DFT results

Calculations on monoclinic Nb2O13Se4 in #7 with DFT (r2SCAN) yield a peak center of the strongest Raman line of 669 cm⁻¹, a percentage share of the strongest Raman line in the spectrum's area of 14, an absolute Raman scattering efficiency of the strongest line of 690 ×10⁻⁹ per cm per sr, a total Raman scattering efficiency S of 5000 ×10⁻⁹ per cm per sr and a mean ε∞ of 4.20. Calculations on rhombohedral BaGe7P12 in #148 with DFT (r2SCAN) yield a peak center of the strongest Raman line of 243 cm⁻¹, a percentage share of the strongest Raman line in the spectrum's area of 31, an absolute Raman scattering efficiency of the strongest line of 8500 ×10⁻⁹ per cm per sr, a total Raman scattering efficiency S of 28000 ×10⁻⁹ per cm per sr and a mean ε∞ of 11.35. Calculations on α-platinum dioxide in #186 with r²SCAN+rVV10 and r²SCAN yield a peak center of the strongest Raman line of 525 cm⁻¹, a percentage share of the strongest Raman line in the spectrum's area of 62, an absolute Raman scattering efficiency of the strongest line of 1500 ×10⁻⁹ per cm per sr, a total Raman scattering efficiency S of 2500 ×10⁻⁹ per cm per sr and a mean ε∞ of 7.60. Calculations on monoclinic YPO4·2H2O in #15 with r²SCAN+rVV10 and r²SCAN yield a peak center of the strongest Raman line of 3342 cm⁻¹, a percentage share of the strongest Raman line in the spectrum's area of 34, an absolute Raman scattering efficiency of the strongest line of 110 ×10⁻⁹ per cm per sr, a total Raman scattering efficiency S of 320 ×10⁻⁹ per cm per sr and a mean ε∞ of 2.75. Calculations on orthorhombic HgSrGeSe4 in #40 with r²SCAN+rVV10 and r²SCAN yield a peak center of the strongest Raman line of 195 cm⁻¹, a percentage share of the strongest Raman line in the spectrum's area of 27, an absolute Raman scattering efficiency of the strongest line of 4300 ×10⁻⁹ per cm per sr, a total Raman scattering efficiency S of 16000 ×10⁻⁹ per cm per sr and a mean ε∞ of 6.77. With r²SCAN+rVV10 and r²SCAN, we obtain for orthorhombic Sb2O6S in #18 a peak center of the strongest Raman line of 412 cm⁻¹, a percentage share of the strongest Raman line in the spectrum's area of 29, an absolute Raman scattering efficiency of the strongest line of 270 ×10⁻⁹ per cm per sr, a total Raman scattering efficiency S of 950 ×10⁻⁹ per cm per sr and a mean ε∞ of 3.61. Calculations on orthorhombic germanium diphosphide in #55 with r²SCAN+rVV10 and r²SCAN yield a peak center of the strongest Raman line of 271 cm⁻¹, a percentage share of the strongest Raman line in the spectrum's area of 28, an absolute Raman scattering efficiency of the strongest line of 13000 ×10⁻⁹ per cm per sr, a total Raman scattering efficiency S of 47000 ×10⁻⁹ per cm per sr and a mean ε∞ of 10.13. With DFT (r2SCAN), we obtain for orthorhombic BeMgO2 in #33 a peak center of the strongest Raman line of 536 cm⁻¹, a percentage share of the strongest Raman line in the spectrum's area of 16, an absolute Raman scattering efficiency of the strongest line of 5.3 ×10⁻⁹ per cm per sr, a total Raman scattering efficiency S of 34 ×10⁻⁹ per cm per sr and a mean ε∞ of 2.89. Calculations on cubic silver thiophosphate in #218 with DFT (r2SCAN) yield a peak center of the strongest Raman line of 406 cm⁻¹, a percentage share of the strongest Raman line in the spectrum's area of 44, an absolute Raman scattering efficiency of the strongest line of 3100 ×10⁻⁹ per cm per sr, a total Raman scattering efficiency S of 7100 ×10⁻⁹ per cm per sr and a mean ε∞ of 6.69. Calculations on Zn2PN3 in Cmc21 with DFT (r2SCAN) yield a peak center of the strongest Raman line of 991 cm⁻¹, a percentage share of the strongest Raman line in the spectrum's area of 49, an absolute Raman scattering efficiency of the strongest line of 78 ×10⁻⁹ per cm per sr, a total Raman scattering efficiency S of 160 ×10⁻⁹ per cm per sr and a mean ε∞ of 5.03. With DFT (r2SCAN), we obtain for triclinic FeGe4P4 in #1 a peak center of the strongest Raman line of 419 cm⁻¹, a percentage share of the strongest Raman line in the spectrum's area of 14, an absolute Raman scattering efficiency of the strongest line of 5500 ×10⁻⁹ per cm per sr, a total Raman scattering efficiency S of 40000 ×10⁻⁹ per cm per sr and a mean ε∞ of 16.51. With DFT (r2SCAN), we obtain for orthorhombic MgBa4Si2N6 in #70 a peak center of the strongest Raman line of 125 cm⁻¹, a percentage share of the strongest Raman line in the spectrum's area of 13, an absolute Raman scattering efficiency of the strongest line of 150 ×10⁻⁹ per cm per sr, a total Raman scattering efficiency S of 1200 ×10⁻⁹ per cm per sr and a mean ε∞ of 5.43. With r²SCAN+rVV10 and r²SCAN, we obtain for monoclinic Al(OH)2Br·2H2O in #15 a peak center of the strongest Raman line of 3528 cm⁻¹, a percentage share of the strongest Raman line in the spectrum's area of 24, an absolute Raman scattering efficiency of the strongest line of 100 ×10⁻⁹ per cm per sr, a total Raman scattering efficiency S of 430 ×10⁻⁹ per cm per sr and a mean ε∞ of 2.44.